r2SCAN predicts that Ni$_{4}$ScSi (Cmmm) has an energy above hull of 5 meV/atom, a cohesive energy of 5.13 eV/atom, a states at Fermi level of 0.62 per eV per atom, an unenhanced Sommerfeld coefficient of 8.76 mJ/(mol K²) and a density of 6.82 g/cm³.
r2SCAN predicts that Ba2Zn2P2O (C2/m) has an isochoric heat capacity (50 K) of 54.6 J/(mol K), an isochoric heat capacity (100 K) of 107.8 J/(mol K), an isochoric heat capacity (200 K) of 149.8 J/(mol K), an isochoric heat capacity (298 K) of 162.4 J/(mol K), an isochoric heat capacity (600 K) of 171.5 J/(mol K) and an isochoric heat capacity (1000 K) of 173.6 J/(mol K).